{"compound": "SnTi3", "space_group": "Pm-3m, no. 221", "system": "+1.2% biaxial strain in the (110) plane", "method": "LDA", "cell volume per atom [Å³/atom]": 17.1}
{"compound": "ZnNi4Co2", "space_group": "C2/m, no. 12", "method": "r²SCAN", "magnitude of the Zn quadrupole coupling constant [MHz]": 2.32, "frequency of the uppermost Zn NQR line [MHz]": 0.689}
{"compound": "CsGdMnS3", "space_group": "Cmcm", "method": "r2SCAN+rVV10", "Cs-site V_zz [×10²¹ V/m²]": 6.47, "Cs quadrupolar asymmetry parameter η_Q": 0.33, "magnitude of the Cs quadrupole coupling constant [MHz]": 0.536, "frequency of the uppermost Cs NQR line [MHz]": 0.114, "Gd-site V_zz [×10²¹ V/m²]": 8.09, "Gd quadrupolar asymmetry parameter η_Q": 0.53}
{"compound": "cubic Mn-I boracite (Mn3B7O13I)", "method": "r2SCAN+U shifted to the HSE06 gap", "direct absorption onset at α = 10 μm⁻¹ [eV]": 6.15, "α at 589 nm (direct transitions only) [per μm]": 0.00, "ideal solar conversion efficiency of a 0.5 micron thick PV cell without phonon-assisted absorption [%]": 0.0}
{"compound": "HfTeSe", "space_group": "C2/m, no. 12", "method": "HSEsol", "remark": "doubtful: it includes the strain energy of another functional's geometry", "excess enthalpy over a mechanical mixture of P-3m1 HfSe2 and P-3m1 HfTe2 [meV/atom]": 3.081}
{"compound": "Be3ZnO4", "space_group": "I-42m, no. 121", "method": "GW (G0W0 from r2SCAN)", "calculated electronic band gap [eV]": 7.55}
{"compound": "MnP4O11", "space_group": "P2_1/c, no. 14", "method": "r2SCAN+U", "E_form [eV atom⁻¹]": -2.35}
{"compound": "C14H12CuN6NiO2", "space_group": "C2/c, no. 15", "method": "r2SCAN+rVV10", "calculated electronic band gap [eV]": 1.53}